First-principles data

compound; functional; valence offset (film less substrate) [eV]; conduction offset (film less substrate) [eV]
F-43m CdTe(100) on P21/c HfO2(11-1); r²SCAN+rVV10 with HSE06 band edges; 3.11; -1.26